First-principles data

When LiSi3P3 (Pmc21) is calculated with r2SCAN, the total spin moment is 0.00 μB per formula unit.
We ran r2SCAN on cubic TlCa3 (No. 225) and found that its magnetic moment is 0.00 μB/formula unit.
When Cs4CdCo3F12 (C2) is calculated with r2SCAN (remark: another spin order may be lower), the total spin moment per formula unit is 3.0 μB.
When tetragonal ZnNi2Fe (No. 123) is calculated with r2SCAN, the net moment is 3.87 μB/formula unit.
When tetragonal NiMnO2 (No. 141) is calculated with PBEsol (remark: another spin order may be lower), the total spin moment is 5.94 μB/formula unit.
When tetragonal RuFeMn4Ti6 (No. 139) is calculated with r2SCAN (remark: doubtful; another spin order may be lower), the magnetic moment is 3.44 μB per formula unit.
We ran r2SCANh on trigonal Ti7ZrCa8Te8O48 (No. 149) and found that its magnetic moment per formula unit is 0.00 μB.
When orthorhombic Au3PtRu2V2 (No. 69) is calculated with LDA (remark: another spin order may be lower), the net moment m per formula unit is 1.51 μB.
We ran LDA on rhombohedral RuV2CoO6 (No. 146) (remark: another spin order may be lower) and found that its total spin moment is 2.97 μB per formula unit.
We ran r2SCAN+D4 on monoclinic Ga2Br3Cl (No. 8) and found that its total magnetic moment is 0.00 μB/formula unit.
We ran r2SCAN on tetragonal ZnCo2CrN (No. 123) and found that its magnetic moment is 4.04 μB per formula unit.
When hexagonal VWS4 (No. 187) is calculated with HSE06 (remark: another spin order may be lower), the total spin moment per formula unit is 1.00 μB.
We ran r2SCAN on cubic RhCa (No. 221) and found that its net magnetic moment is 0.00 μB/formula unit.
We ran r2SCAN on HfTa3Fe5Sb4 (R3m) and found that its magnetic moment is 2.84 μB per formula unit.
We ran LDA on monoclinic NiPdPt2Co2 (No. 12) (remark: another spin order may be lower) and found that its magnetic moment per formula unit is 5.37 μB.
When BaTc2Sb2 (I4/mmm) is calculated with r2SCAN+rVV10 (remark: the magnetic order is undecided), the magnetic moment is 0.00 μB per formula unit.
When orthorhombic Rh2CaB2 (No. 70) is calculated with r2SCAN, the total magnetic moment is 0.00 μB/formula unit.
When orthorhombic TiHfN (No. 65) is calculated with r2SCAN, the total magnetic moment per formula unit is 0.00 μB.
When wurtzite-derived Mg2SbN3 is calculated with r2SCANh, the net moment is 0.00 μB/formula unit.
We ran PBEsol on tetragonal CuGd2O4 (No. 139) (remark: other calculations of this phase find no net moment) and found that its net moment is 13.98 μB/formula unit.
When C8H24F6N2Tc (R-3) is calculated with r2SCAN+rVV10, the total magnetic moment is 3.00 μB/formula unit.
We ran r2SCAN+U on monoclinic Mn8Sr8O21 (No. 10) and found that its net moment per formula unit is 0.00 μB.
When Cs2AgCuF6 (I4/mmm) is calculated with r2SCAN+U, the total spin moment is 0.00 μB/formula unit.
We ran PBEsol on orthorhombic CrTe5 (No. 65) (remark: another spin order may be lower) and found that its magnetic moment is 3.51 μB/formula unit.